Calculated properties

r²SCAN predicts that NiPtSn [P21/m] has an electrons per atom (filled shells, Sn 5p) of 2.7 and a band centre from the Fermi level (filled shells, Sn 5p) of -4.34 eV.